Calculated properties

KHfS₂F in P2₁/m, N-on-S substitution, site 2e at 0.68 0.25 0.97 / DD-RSH-CAM / (-1/+1) level relative to the valence band maximum: 1.34 eV / (-1/+1) level's depth below the conduction band minimum: 2.36 eV
melt-quenched amorphous Hf₃₃.₃₃O₆₆.₆₇, Ce-on-Hf substitution, mean over sites / hybrid DFT (HSE06) (remark: this method failed its lab check; a learned potential made the glass) / (-1/0) level relative to the valence band maximum: 3.24 eV / (-1/0) level's depth below the conduction band minimum: 2.38 eV
Y₄Hf₃O₁₂ in P-1, H interstitial defect / DD-RSH-CAM / (-1/+1) level relative to the valence band maximum: 4.52 eV / (-1/+1) level's depth below the conduction band minimum: 2.85 eV
melt-quenched amorphous Ga₄₀O₆₀, La-on-Ga substitution, mean over sites / DFT (r2SCAN) (remark: the same calculation in HSE06 failed its lab check; a learned potential made the glass) / (0/+1) level relative to the valence band maximum: 0.22 eV
Ag₂CdSiS₄ in Pmn2₁, vacant Cd site / hybrid DFT (HSE06) (remark: further charges may be stable) / (0/+2) level relative to the valence band maximum: 0.00 eV / (0/+2) level's depth below the conduction band minimum: 2.20 eV / (-1/0) level relative to the valence band maximum: 0.55 eV / (-1/0) level's depth below the conduction band minimum: 1.65 eV / (-2/-1) level relative to the valence band maximum: 0.61 eV / (-2/-1) level's depth below the conduction band minimum: 1.59 eV
In₂MoO₆ in P4₂/mnm, vacant Mo site / r2SCAN with HSE06 band edges (remark: further charges may be stable) / (+3/+4) level relative to the valence band maximum: 0.58 eV / (+3/+4) level's depth below the conduction band minimum: 1.73 eV / (+1/+3) level relative to the valence band maximum: 1.12 eV / (+1/+3) level's depth below the conduction band minimum: 1.19 eV / (0/+1) level relative to the valence band maximum: 1.33 eV / (0/+1) level's depth below the conduction band minimum: 0.98 eV
orthorhombic perovskite YGaO₃, Zr-on-Y substitution / r2SCAN with HSE06 band edges (remark: further charges may be stable) / (0/+1) level relative to the valence band maximum: 5.04 eV / (0/+1) level's depth below the conduction band minimum: 0.78 eV
CaSc₂S₄ in Pnma, Cl-on-S substitution, site 4c at 0.47 0.25 0.28 / r2SCAN with HSE06 band edges / (0/+1) level relative to the valence band maximum: 2.24 eV / (0/+1) level's depth below the conduction band minimum: 0.02 eV
C in Fd-3m, O on C's site / hybrid DFT (HSE06) / (+1/+2) level relative to the valence band maximum: 0.33 eV / (+1/+2) level's depth below the conduction band minimum: 4.97 eV / (0/+1) level relative to the valence band maximum: 2.07 eV / (0/+1) level's depth below the conduction band minimum: 3.23 eV / (-1/0) level relative to the valence band maximum: 4.11 eV / (-1/0) level's depth below the conduction band minimum: 1.19 eV [experiment: C60 (Fm-3m): defect level below the conduction band = 0.3 eV (film, for O, acceptor-like recombination centre)]
zinc gallate in Imma, Ga on the Zn site / r2SCAN with HSE06 band edges / (0/+1) level relative to the valence band maximum: 3.34 eV / (0/+1) level's depth below the conduction band minimum: 0.03 eV
melt-quenched amorphous La₄₀O₆₀, holes trapped by the film itself, mean over sites / hybrid DFT (HSE06) (remark: this method failed its lab check; a learned potential made the glass) / (+1/+2) level relative to the valence band maximum: 1.73 eV / (+1/+2) level's depth below the conduction band minimum: 3.03 eV / (0/+1) level relative to the valence band maximum: 0.87 eV / (0/+1) level's depth below the conduction band minimum: 3.89 eV / (0/+2) level relative to the valence band maximum: 1.30 eV / (0/+2) level's depth below the conduction band minimum: 3.46 eV
CuMgVO4 in Cmcm, Cu on Mg's site / r2SCAN with HSE06 band edges / (-1/0) level relative to the valence band maximum: 1.31 eV / (-1/0) level's depth below the conduction band minimum: 1.33 eV